First-principles data

We ran optB86b-vdW on LiSnO₂H (Pmn2₁) and found that its cell volume per atom is 12 Å³ per atom.

We ran r²SCAN+rVV10 on phosphorus oxynitride (P1̄) and found that its cell volume per atom is 15 Å³ per atom.

We ran r2SCAN on Li₂GeTeO₆ (R3) and found that its cell volume per atom is 10 Å³ per atom.

When RaAg2Cu2(CN)6 (Immm) is calculated with r2SCAN, the cell volume per atom is 20 Å³ per atom.